Computed values

Task: estimate the r2SCAN with HSE06 band edges result for a native Zr interstitial (Zrᵢ) in Ba₂Zr₇O₁₆ (space group R-3) (growth conditions giving the lowest defect formation energy) (remark: further charges may be stable).
Answer: E_form at the VBM (q = +4) -12.22 eV, E_form at the VBM (q = +3) -8.52 eV, E_form at the VBM (q = +2) -4.21 eV and E_form at the VBM (q = 0) 4.87 eV

Q: What does r2SCAN with HSE06 band edges give for a vacancy on the O sublattice (V_{O}) in BaAl₂Ge₂O₈ feldspar (at (0.05, 0.12, 0.99), Wyckoff 8f, defect E_form minimized over allowed chemical potentials) (remark: further charges may be stable)?
A: The E_form at the VBM (q = +1) is -0.41 eV and the E_form at the VBM (q = 0) is 1.51 eV.

Task: estimate the r2SCAN+rVV10 with HSE06 band edges result for an O-for-Se substitution (O_{Se}) in BiSe₂ (space group C2/m) (4i site at (0.31, 0, 0.38), under the growth conditions most favorable for the defect).
Answer: E_form at the VBM (q = +2) 1.43 eV, E_form at the VBM (q = 0) 0.68 eV and E_form at the VBM (q = -2) 2.61 eV

Task: estimate the r2SCAN with HSE06 band edges result for a vacancy on the Zn sublattice (V_{Zn}) in Zn₂Si₂SbAs₃ (space group C2) (growth conditions giving the lowest defect formation energy).
Answer: E_form at the VBM (q = 0) 2.24 eV, E_form at the VBM (q = -1) 2.32 eV and E_form at the VBM (q = -2) 2.70 eV

Task: estimate the r2SCAN with HSE06 band edges result for an As-for-Se substitution (As_{Se}) in Sc₂Se₃ (space group C2/m) (Wyckoff site 8j, x = 0.25, y = 0.34, z = 0.76, optimal growth conditions for forming the defect).
Answer: E_form at the VBM (q = +3) 1.45 eV, E_form at the VBM (q = +2) 1.40 eV, E_form at the VBM (q = +1) 1.27 eV, E_form at the VBM (q = 0) 1.38 eV and E_form at the VBM (q = -1) 1.75 eV

Q: What does r2SCAN+rVV10 with HSE06 band edges give for a C-for-Sb substitution (C_{Sb}) in orthorhombic Sb₂Se₃ (space group Pnma) (Wyckoff 4c, x = 0.36, y = 0.25, z = 0.96, in the chemical potential limit that most favors the defect)?
A: The E_form at the VBM (q = +1) is 2.27 eV, the E_form at the VBM (q = 0) is 3.21 eV and the E_form at the VBM (q = -1) is 4.46 eV.

Task: estimate the r2SCAN with HSE06 band edges result for Si on Ga's site in CuGaTeS (space group Cc) (in the growth that favours it most).
Answer: E_form at the VBM (q = +1) 0.10 eV, E_form at the VBM (q = 0) 1.54 eV and E_form at the VBM (q = -1) 2.99 eV

Q: What does r2SCAN with HSE06 band edges give for a P-for-Si substitution (P_{Si}) in Be₂GeSiAs₄ (space group I-4) (growth conditions giving the lowest defect formation energy)?
A: The E_form at the VBM (q = +1) is 0.32 eV and the E_form at the VBM (q = 0) is 1.54 eV.

Task: estimate the r2SCAN with HSE06 band edges result for a vacancy on the O sublattice (V_{O}) in Ag₂TeO₃ (space group P2₁/c) (Wyckoff 4e, x = 0.14, y = 0.61, z = 0.63, equilibrated with the competing phases the compound would decompose into) (remark: further charges may be stable; From another starting structure this defect rearranged the whole cell, so a lower form exists, its energies are upper limits, and its levels may be wrong).
Answer: E_form at the VBM (q = +2) -0.18 eV, E_form at the VBM (q = +1) 0.61 eV and E_form at the VBM (q = 0) 1.73 eV

Q: What does r2SCAN+rVV10 with HSE06 band edges give for a vacancy on the S sublattice (V_{S}) in AgIn₂AsS₂ (space group I-4m2) (growth conditions giving the lowest defect formation energy) (remark: further charges may be stable)?
A: The E_form at the VBM (q = +2) is 1.26 eV, the E_form at the VBM (q = +1) is 1.66 eV, the E_form at the VBM (q = -1) is 2.22 eV and the E_form at the VBM (q = -2) is 3.42 eV.

Task: estimate the r2SCAN+rVV10 with HSE06 band edges result for an O-for-S substitution (O_{S}) in InSbS (space group C2/m) (growth conditions giving the lowest defect formation energy).
Answer: E_form at the VBM (q = 0) 0.78 eV, E_form at the VBM (q = -1) 2.29 eV and E_form at the VBM (q = -2) 3.61 eV

Task: estimate the r2SCAN+rVV10 with HSE06 band edges result for a native Sb interstitial (Sbᵢ) in Sr₂MgSb₂ (space group Cmc2₁) (growth conditions giving the lowest defect formation energy).
Answer: E_form at the VBM (q = +3) 1.30 eV, E_form at the VBM (q = +2) 1.03 eV, E_form at the VBM (q = 0) 1.64 eV, E_form at the VBM (q = -1) 2.33 eV and E_form at the VBM (q = -2) 4.42 eV

Task: estimate the r2SCAN with HSE06 band edges result for a vacancy on the Sc sublattice (V_{Sc}) in Sc₂S₃ (space group Fddd) (at (0.12, 0.12, 0.38), Wyckoff 16g, synthesis conditions most conducive to this defect).
Answer: E_form at the VBM (q = +1) 1.78 eV, E_form at the VBM (q = 0) 2.99 eV, E_form at the VBM (q = -1) 3.35 eV and E_form at the VBM (q = -3) 5.26 eV

Task: estimate the r2SCAN+rVV10 with HSE06 band edges result for a vacancy on the In sublattice (V_{In}) in AgCd₂InS₄ (space group I-42m) (growth conditions giving the lowest defect formation energy) (remark: further charges may be stable).
Answer: E_form at the VBM (q = -3) 6.78 eV

Q: What does r2SCAN with HSE06 band edges give for N on Se's site in PdSe (space group P42/mbc) (site 8g at 0.4 0.9 0.25, in the growth that favours it most)?
A: The E_form at the VBM (q = +1) is 3.24 eV, the E_form at the VBM (q = 0) is 3.77 eV and the E_form at the VBM (q = -1) is 4.43 eV.

Q: What does r2SCAN with HSE06 band edges give for a Li-for-Ca substitution (Li_{Ca}) in Ca₆GaN₅ (space group P6₃/mcm) (growth conditions giving the lowest defect formation energy)?
A: The E_form at the VBM (q = 0) is 1.84 eV and the E_form at the VBM (q = -1) is 2.54 eV.

Q: What does r2SCAN+rVV10 with HSE06 band edges give for a C-for-O substitution (C_{O}) in paralaurionite (Pb(OH)Cl) (growth conditions giving the lowest defect formation energy)?
A: The E_form at the VBM (q = -2) is 10.41 eV and the E_form at the VBM (q = -3) is 14.95 eV.

Q: What does r2SCAN with HSE06 band edges give for a Tm-for-La substitution (Tm_{La}) in LaV₂O₆(IO₃) (space group Pbcm) (μi fixed by the host's decomposition phases)?
A: The E_form at the VBM (q = -2) is 8.75 eV.

Task: estimate the r2SCAN with HSE06 band edges result for Cl on O's site in Ca(OH)Cl (space group P63mc) (in the growth that favours it most).
Answer: E_form at the VBM (q = +1) -1.24 eV, E_form at the VBM (q = 0) 3.63 eV and E_form at the VBM (q = -1) 7.08 eV

Task: estimate the r2SCAN+rVV10 with HSE06 band edges result for Zn on Mg's site in Mg2ZnTe3 (space group Cc) (site 4a at 0.0 0.25 0.5, in the growth that favours it most).
Answer: E_form at the VBM (q = 0) 0.05 eV, E_form at the VBM (q = -1) 3.51 eV and E_form at the VBM (q = -2) 6.28 eV

Q: What does r2SCAN with HSE06 band edges give for a Be-for-Al substitution (Be_{Al}) in MgAl₂TiO₆ (space group R3) (Wyck. 3a, frac. coords. 0 0 0.21, most defect-favoring growth limit)?
A: The E_form at the VBM (q = 0) is 2.39 eV and the E_form at the VBM (q = -1) is 3.64 eV.

Q: What does r2SCAN with HSE06 band edges give for a native Al interstitial (Alᵢ) in GaAl₄P₅ (space group Imm2) (growth conditions giving the lowest defect formation energy) (remark: further charges may be stable)?
A: The E_form at the VBM (q = +3) is -0.06 eV and the E_form at the VBM (q = +2) is 1.20 eV.

Task: estimate the r2SCAN with HSE06 band edges result for a native vanadium interstitial in GaVO₄ (space group Cmcm) (growth conditions giving the lowest defect formation energy).
Answer: E_form at the VBM (q = +5) -8.34 eV, E_form at the VBM (q = +4) -7.57 eV and E_form at the VBM (q = +1) -0.73 eV

Task: estimate the r2SCAN with HSE06 band edges result for F on O's site in cotunnite HfO2 (space group Pnma) (site 4c at 0.48 0.25 0.84, in the growth that favours it most) (remark: further charges may be stable).
Answer: E_form at the VBM (q = +1) -4.02 eV

Q: What does r2SCAN+rVV10 with HSE06 band edges give for Ba vacancy in BaAu2SnS4 (space group C2221) (in the growth that favours it most)?
A: The E_form at the VBM (q = 0) is 2.15 eV, the E_form at the VBM (q = -1) is 2.20 eV and the E_form at the VBM (q = -2) is 2.40 eV.

Q: What does r2SCAN+rVV10 with HSE06 band edges give for an O-for-As substitution (O_{As}) in Ba₂Sr₃As₄ (space group P2₁/c) (crystallographic site 4e at (0.4, 0.53, 0.68), synthesis conditions most favoring the defect)?
A: The E_form at the VBM (q = -1) is 2.46 eV.

Task: estimate the r2SCAN+rVV10 with HSE06 band edges result for a vacancy on the In sublattice (V_{In}) in beta-NaFeO2-type LiInSe₂ (growth conditions giving the lowest defect formation energy) (remark: further charges may be stable).
Answer: E_form at the VBM (q = +3) 0.76 eV, E_form at the VBM (q = +2) 0.83 eV, E_form at the VBM (q = +1) 1.39 eV, E_form at the VBM (q = -1) 3.81 eV, E_form at the VBM (q = -2) 5.48 eV and E_form at the VBM (q = -3) 7.81 eV

Q: What does r2SCAN with HSE06 band edges give for a Si-for-P substitution (Si_{P}) in CdAsP (space group I2₁2₁2₁) (growth conditions giving the lowest defect formation energy)?
A: The E_form at the VBM (q = +2) is 1.85 eV, the E_form at the VBM (q = +1) is 1.63 eV, the E_form at the VBM (q = 0) is 2.05 eV and the E_form at the VBM (q = -1) is 2.13 eV.

Task: estimate the r2SCAN with HSE06 band edges result for an Ag-on-In antisite (Ag_{In}) in chalcopyrite AgInS₂ (growth conditions giving the lowest defect formation energy) (remark: further charges may be stable).
Answer: E_form at the VBM (q = +2) 2.24 eV, E_form at the VBM (q = +1) 1.27 eV, E_form at the VBM (q = -1) 1.89 eV and E_form at the VBM (q = -2) 3.07 eV

Q: What does r2SCAN+rVV10 with HSE06 band edges give for the Li interstitial (Liᵢ) in HfS₂ (space group R-3m) (growth conditions giving the lowest defect formation energy) (remark: Its formation energy is below zero at every Fermi level, so either the crystal takes up this defect in bulk, or a competing phase that would limit it isn't listed)?
A: The E_form at the VBM (q = +1) is -1.92 eV and the E_form at the VBM (q = 0) is -0.12 eV.

Task: estimate the r2SCAN+rVV10 with HSE06 band edges result for a Zr-for-Y substitution (Zr_{Y}) in BaYCuTe₂Se (space group Cmcm) (growth conditions giving the lowest defect formation energy) (remark: further charges may be stable).
Answer: E_form at the VBM (q = +1) -0.35 eV, E_form at the VBM (q = 0) 0.61 eV and E_form at the VBM (q = -1) 2.44 eV

Q: What does r2SCAN with HSE06 band edges give for a Sn-for-In substitution (Sn_{In}) in InGa₃N₄ (space group P3m1) (μi fixed by the host's decomposition phases)?
A: The E_form at the VBM (q = +1) is -1.39 eV and the E_form at the VBM (q = 0) is 0.45 eV.